At the r2SCAN+rVV10 level, non-crystalline (TiO$_2$)$_{0.675}$(Nb$_2$O$_5$)$_{0.212}$(Ta$_2$O$_5$)$_{0.113}$ (remark: a learned potential made the glass; this method failed its lab check; its conductivities tend to be low) shows a k$_{AF}$ (T = 600 K) of 1.10 W/m-K.

At the r2SCAN shifted to the HSE06 gap level, K$_4$Mg$_2$PbSn in Amm2 shows a calculated onset–gap separation (E$_{onset}$ − E$_{gap}$) of 0.40 eV, a photon energy at which the direct absorption coefficient reaches 10 μm⁻¹ of 1.31 eV, a direct absorption coefficient at 589 nm of 76 per μm and an ideal solar conversion efficiency of a 0.5 micron thick PV cell without phonon-assisted absorption of 2.2 %.

According to r2SCAN, from the Fermi surface, Zr2S in Pnnm has an average plasma frequency of 1.96 eV.

At the DD-PBE0 level, monoclinic aluminium niobate (-0.75% uniaxial strain along [010]) shows a calculated E$_g$ of 6.1 eV.

At the r2SCAN+rVV10 level, Sb$_2$SeS$_2$ in R$\bar{3}$m (remark: without LO-TO splitting) shows a highest phonon wavenumber at q = 0 (without LO–TO splitting) of 280 1/cm.

According to r2SCAN, Mn$_2$Ni$_5$Al in Fmmm has an enthalpy of formation of -0.3 eV per atom.

According to r2SCAN, Ba$_2$RhPd in R3m (+1.5% uniaxial strain along [1-100]) has a calculated E$_g$ of 0.0 eV.

At the r2SCAN+rVV10 level, ordered Ba$_{1.5}$Sr$_{0.5}$Pt in C2/m shows a Fermi-level density of states of 0.42 per eV per atom.

At the r2SCAN level, AlB4N5 in I-4m2 (+1% uniaxial strain along [110]) shows a mean strain normal to the load axis of -0.219 %.

According to r2SCAN, rubidium hydrogen sulfide in P2$_1$/m has a calculated E$_g$ of 3.7 eV.

At the HISS level, Pd$_{Ni}^{×}$ in WPdNi$_2$Ge$_2$ in P4mm (24-atom cell) shows a DOS near E$_F$ (about ±0.4 eV) of 0.427 states/eV per atom.

According to r2SCAN, Sc$_2$TiRh$_3$ in P4/mmm has a shear modulus μ of 48.7 GPa, a Young's modulus E of 133 GPa, a Poisson coefficient of 0.36, a ρ$_{calc}$ of 7.72 g cm⁻³, a bulk modulus of 158 GPa and a universal anisotropy index A^U of 0.73.

According to HSE06, ThH₂I₂ in R3̄m has a calculated smallest direct band-gap energy E$_g$,dir of 3.03 eV, a calculated fundamental gap including spin–orbit effects of 2.59 eV and a calculated lowest direct energy gap with spin–orbit effects of 2.59 eV.

At the r2SCAN+rVV10 level, P21/m HfTe3(001) on P4/nmm ZrSiSe(001) shows an ideal work of separation of 0.316 J/m², a minimum interfacial distance of 3.63 Å and a contact potential difference (CPD) of -0.0225 eV.

At the SevenNet-l3i5 (machine-learned potential) level, LaCoSb in I4$_1$md (remark: doubtful: it relaxed to a cell whose proportions differ from the given one's by over 8%) shows a C11 of 88.80 GPa, a C12 of 48.32 GPa, a C13 of 59.79 GPa, a C33 of 104.9 GPa and a C44 of -20.15 GPa.

According to HSE06, HfTi$_3$CN$_2$ in P1 (-2.4% uniaxial strain along [100]) has a volume per atom of 11 A^3/atom.

According to r2SCAN with HSE06 band edges, K$_{Ba}$ in BaSi(PO$_4$)$_2$ in C2/m (remark: further charges may be stable) has an emission FWHM at 300 K for electron capture in charge state 0 of 0.82 eV.

At the r2SCAN level, Cu3TaNbO8 in P1 shows an effective mass of electrons at an angle of 24° to the normal of the (100) plane of 1.7 m_e, an electron effective mass at 27° from the normal to the ac plane of 3.2 m_e and a m$_e$* at 12° from [101] of 37 m_e.

At the r2SCAN+rVV10 shifted to the HSE06 gap level, C9H4Cl3IO in P-1 shows a RI at 589 nm (vibration direction 26° from a) of 1.72, an index of refraction at 589 nm along a principal axis tilted 22° from b of 1.91 and a n at 589 nm along the indicatrix axis 24° from the crystallographic c axis of 2.06.

According to r2SCAN, TiV$_2$C$_3$ in C2/m (remark: metallic, and in good metals electrons carry most of the heat) has an electronic part of the thermal conductivity at 300 K derived from the electrical resistivity via the W–F law of 19 W/m-K, a K/G of 1.38, a speed of sound (longitudinal) of 10.4 km s⁻¹, a transverse sound velocity of 6.29 km s⁻¹, a mean sound velocity v$_m$ of 6.95 km s⁻¹, a Debye temperature θ$_D$ of 984 K and an amorphous limit of the lattice thermal conductivity of 2.9 W/m-K.

According to r2SCAN, Rh4SnSi3 in Pm has a free-carrier plasma energy without interband screening of 3.46 eV, a lowest principal unscreened plasma frequency of 1.70 eV, a lowest plasmon frequency of 20.03 eV, an α$_s$ (opaque sample) of 52 %, a visible light transmission (VLT) through a 10 nm film of 22 % and a spectral width of the hyperbolic regime of 0.26 eV.

According to r2SCAN, the (110) facet of lithium hexatitanate in C2/m (outermost layer O, subsurface O and TiO) has an outward displacement of the outermost O atoms relative to the slab centre of -0.02 Å.

According to r2SCAN, Ra2AmF8 in C2/m has an enthalpy of formation of -3.9 eV per atom.

At the r2SCAN with HSE06 band edges level, Y$_{i}$ in orthorhombic yttrium trifluoride shows a (3+/2+) defect level above the top of the valence band of 6.78 eV, a (3+/2+) defect level below the bottom of the conduction band of 3.48 eV, a (2+/1+) defect level above the top of the valence band of 7.61 eV, a (2+/1+) defect level below the bottom of the conduction band of 2.64 eV, a (1+/0) defect level above the top of the valence band of 8.25 eV and a (1+/0) defect level below the bottom of the conduction band of 2.01 eV.